{"compound": "VSBr", "space_group": "P21/m, #11", "method": "r2SCAN+rVV10 shifted to the HSE06 gap", "calculated blueshift of the absorption onset from the bandgap [eV]": 0.28, "absorption threshold for vertical transitions at α = 10 μm⁻¹ [eV]": 2.22, "α_dir(589 nm) [per μm]": 2.3, "ideal solar conversion efficiency of a 0.5 micron thick PV cell without phonon-assisted absorption [%]": 23.6}